First-principles data

Sr₃RhRu₂O₉ (space group #164) | r²SCAN | plasma frequency: 3.27 eV | rms Fermi velocity: 5.15 ×10⁵ m/s | resistivity times mean free path: 25.8 ×10⁻¹⁶ Ω m² | lowest plasma frequency: 3.24 eV | highest plasma frequency: 3.32 eV | resistivity times mean free path along best axis: 24.3 ×10⁻¹⁶ Ω m²
LaPt₂Sb₂ (space group #129) | r²SCAN | plasma frequency: 3.85 eV | rms Fermi velocity: 6.55 ×10⁵ m/s | resistivity times mean free path: 23.4 ×10⁻¹⁶ Ω m² | lowest plasma frequency: 2.66 eV | highest plasma frequency: 4.33 eV | resistivity times mean free path along best axis: 18.6 ×10⁻¹⁶ Ω m²
Sc3Mn7B2 (space group R-3m) | r²SCAN | plasma frequency: 1.12 eV | rms Fermi velocity: 1.11 ×10⁵ m/s | resistivity times mean free path: 48.0 ×10⁻¹⁶ Ω m² | lowest plasma frequency: 1.01 eV | highest plasma frequency: 1.17 eV | resistivity times mean free path along best axis: 46.4 ×10⁻¹⁶ Ω m²
V2Co21B6 (space group Fm-3m) | r²SCAN | plasma frequency: 3.05 eV | rms Fermi velocity: 2.26 ×10⁵ m/s | resistivity times mean free path: 15.0 ×10⁻¹⁶ Ω m² | spin polarisation of current: 62 %
Au₄In₂Sn (space group #166) | r²SCAN | plasma frequency: 6.31 eV | rms Fermi velocity: 10.4 ×10⁵ m/s | resistivity times mean free path: 13.5 ×10⁻¹⁶ Ω m² | lowest plasma frequency: 6.15 eV | highest plasma frequency: 6.38 eV | resistivity times mean free path along best axis: 13.3 ×10⁻¹⁶ Ω m²
YSc₆Zr₂ (space group #187) | r²SCAN | plasma frequency: 2.30 eV | rms Fermi velocity: 2.51 ×10⁵ m/s | resistivity times mean free path: 24.6 ×10⁻¹⁶ Ω m² | lowest plasma frequency: 0.68 eV | highest plasma frequency: 2.78 eV | resistivity times mean free path along best axis: 17.0 ×10⁻¹⁶ Ω m²
La3AuN (space group Cmcm) | r2SCAN+rVV10 | plasma frequency: 3.37 eV | rms Fermi velocity: 3.81 ×10⁵ m/s | resistivity times mean free path: 17.7 ×10⁻¹⁶ Ω m² | lowest plasma frequency: 2.65 eV | highest plasma frequency: 3.68 eV | resistivity times mean free path along best axis: 14.6 ×10⁻¹⁶ Ω m²
Zr₃RuIr₂Ga₃ (space group #189) | r²SCAN | plasma frequency: 2.57 eV | rms Fermi velocity: 2.71 ×10⁵ m/s | resistivity times mean free path: 24.4 ×10⁻¹⁶ Ω m² | lowest plasma frequency: 2.14 eV | highest plasma frequency: 2.77 eV | resistivity times mean free path along best axis: 21.2 ×10⁻¹⁶ Ω m²
ScRhAu₂ (space group #119) | r²SCAN | plasma frequency: 4.33 eV | rms Fermi velocity: 5.41 ×10⁵ m/s | resistivity times mean free path: 14.9 ×10⁻¹⁶ Ω m² | lowest plasma frequency: 3.80 eV | highest plasma frequency: 5.23 eV | resistivity times mean free path along best axis: 11.1 ×10⁻¹⁶ Ω m²
Zr2TiNi2 (space group Immm) | r²SCAN | plasma frequency: 3.66 eV | rms Fermi velocity: 2.65 ×10⁵ m/s | resistivity times mean free path: 10.3 ×10⁻¹⁶ Ω m² | lowest plasma frequency: 3.34 eV | highest plasma frequency: 3.82 eV | resistivity times mean free path along best axis: 9.11 ×10⁻¹⁶ Ω m²
VPd2Au6 (space group C2/m) | r²SCAN | plasma frequency: 3.50 eV | rms Fermi velocity: 4.54 ×10⁵ m/s | resistivity times mean free path: 20.3 ×10⁻¹⁶ Ω m² | lowest plasma frequency: 3.39 eV | highest plasma frequency: 3.58 eV | resistivity times mean free path along best axis: 19.4 ×10⁻¹⁶ Ω m²
Sr₈Zn₂In (space group #12) | r²SCAN | plasma frequency: 1.85 eV | rms Fermi velocity: 3.16 ×10⁵ m/s | resistivity times mean free path: 48.6 ×10⁻¹⁶ Ω m² | lowest plasma frequency: 1.75 eV | highest plasma frequency: 1.98 eV | resistivity times mean free path along best axis: 42.7 ×10⁻¹⁶ Ω m²
Mg₃Cu₂ (space group #127) | r²SCAN | plasma frequency: 6.01 eV | rms Fermi velocity: 9.34 ×10⁵ m/s | resistivity times mean free path: 13.8 ×10⁻¹⁶ Ω m² | lowest plasma frequency: 5.94 eV | highest plasma frequency: 6.14 eV | resistivity times mean free path along best axis: 12.5 ×10⁻¹⁶ Ω m²
BaSr₃Au₄ (space group #229) | r²SCAN | plasma frequency: 5.20 eV | rms Fermi velocity: 6.57 ×10⁵ m/s | resistivity times mean free path: 12.4 ×10⁻¹⁶ Ω m²
UAm₂N₄ (space group #55) | r²SCAN | plasma frequency: 1.13 eV | rms Fermi velocity: 0.83 ×10⁵ m/s | resistivity times mean free path: 36.2 ×10⁻¹⁶ Ω m² | lowest plasma frequency: 0.87 eV | highest plasma frequency: 1.26 eV | resistivity times mean free path along best axis: 30.3 ×10⁻¹⁶ Ω m²
FeGeAsO (space group #26) | r²SCAN | plasma frequency: 0.19 eV | rms Fermi velocity: 1.15 ×10⁵ m/s | lowest plasma frequency: 0.16 eV | highest plasma frequency: 0.21 eV